Calculated properties

rhombohedral Mg2Ca3Li6O8 (R-3m, #166)
functional: r²SCAN
unit cell volume (hexagonal axes): 574.0 Å³
number of atoms in the cell: 57

monoclinic Ti5Sc2Ge2N10 (P2/m, #10)
functional: r2SCAN+rVV10
unit cell volume (Z = 2): 395.6 Å³

tetragonal Zn3MgO4 (P-4m2, #115)
functional: PET-OMAD-S (machine-learned potential)
unit-cell volume: 94.63 Å³
number of formula units Z: 1

tetragonal UCeBa2O6 (I4/m, #87)
functional: r2SCAN+U
unit cell volume: 348.2 Å³
number of formula units Z: 2

cubic AlSc3N4 (Pm-3m, #221)
functional: PBEsol
cell volume V: 84.87 Å³
number of formula units Z: 1

monoclinic C13H9ClN2O2 (P2_1, #4)
functional: r2SCAN+rVV10
unit-cell volume (Z = 2): 530.3 Å³
volume per atom: 9.820 Å³

monoclinic Au3CoCa2 (C2/m, #12)
functional: r²SCAN
unit cell volume: 241.9 Å³
number of formula units Z: 2
volume per atom: 20.16 Å³

monoclinic Ni6PtPd2Mn3 (C2/m, #12)
functional: PBEsol
unit cell volume (Z = 2): 288.8 Å³

rhombohedral HgTl3Cs3Br8 (R-3m, #166)
functional: r2SCAN+rVV10
conventional cell volume (hexagonal axes): 1900 Å³
number of atoms in the cell: 45

tetragonal ZnCu3Ag2 (P4/mmm, #123)
functional: HISS+SOC
volume of the unit cell: 85.43 Å³
number of formula units Z: 1
volume per atom: 14.24 Å³

orthorhombic In2ZnPt2 (Immm, #71)
functional: r²SCAN
conventional cell volume: 182.6 Å³
number of atoms in the cell: 10

orthorhombic Rh2MgCaC2 (Fmmm, #69)
functional: PBEsol
volume of the conventional unit cell (48 atoms): 699.6 Å³

tetragonal Sn2Rh (I4/mcm, #140)
functional: PBEsol
volume of the conventional unit cell (12 atoms): 232.4 Å³

orthorhombic CsH2SI (Pmma, #51)
functional: r²SCAN
unit cell volume (10 atoms): 352.8 Å³
volume per atom: 35.28 Å³

hcp Sc (P63/mmc)
functional: MACE-MPA-0 (machine-learned potential)
cell volume V (2 atoms): 48.64 Å³

cubic Mg2Ca6C (Fm-3m, #225)
functional: r²SCAN
volume of the conventional unit cell: 1170 Å³
number of formula units Z: 4

monoclinic NaBrO2 (P2_1/c, #14)
functional: r²SCAN
cell volume V (Z = 4): 270.9 Å³
volume per atom: 16.93 Å³

CdNbSb2 (P3m1)
functional: PBE
cell volume V: 112.8 Å³
number of atoms in the cell: 4
volume per atom: 28.21 Å³

hexagonal ZrSi2 (P6/mmm, #191)
functional: PBEsol
unit-cell volume: 48.85 Å³
number of atoms in the cell: 3

monoclinic wolframite NbScO4
functional: r2SCANh
unit cell volume: 138.6 Å³
number of formula units Z: 2
volume per atom: 11.55 Å³

Al2Ge (Immm)
functional: r²SCAN
unit cell volume: 100.0 Å³
number of formula units Z: 2
volume per atom: 16.67 Å³

cubic WAlBaNaO6 (F-43m, #216)
functional: r²SCAN
cell volume V: 464.4 Å³
number of atoms in the cell: 40

hexagonal NbYN2S (P-6m2, #187)
functional: PBE
volume of the conventional unit cell: 150.2 Å³
number of atoms in the cell: 10

Al2Ni (C2/c)
functional: MACE-MPA-0 (machine-learned potential)
volume of the unit cell: 159.5 Å³
number of atoms in the cell: 12
volume per atom: 13.29 Å³

tetragonal SnZnAg2S3 (I-42m, #121)
functional: r2SCAN+rVV10
unit cell volume: 1173 Å³
number of formula units Z: 8
volume per atom: 20.94 Å³

Li5AgS4 (C2/m)
functional: SevenNet-l3i5 (machine-learned potential)
volume of the unit cell: 391.3 Å³
number of formula units Z: 2

B-Ta2O5 (C2/c)
functional: LDA
unit cell volume: 322.6 Å³
number of atoms in the cell: 28
volume per atom: 11.52 Å³

trigonal SiC (P3m1, #156)
functional: PET-OMat-S (machine-learned potential)
unit cell volume: 65.52 Å³
number of formula units Z: 3

tetragonal Cr2LaSiGeC (P4mm, #99)
functional: PBEsol
unit cell volume (6 atoms): 86.67 Å³
volume per atom: 14.45 Å³

cubic Li (Im-3m, #229)
functional: HSE03
conventional cell volume (2 atoms): 41.13 Å³

ThTiGe3 (P63/mmc)
functional: r²SCAN
volume of the conventional unit cell (Z = 2): 197.9 Å³
volume per atom: 19.79 Å³

gamma′-Fe4C (Pm-3m)
functional: PET-OMat-S (machine-learned potential)
unit cell volume: 53.22 Å³
number of atoms in the cell: 5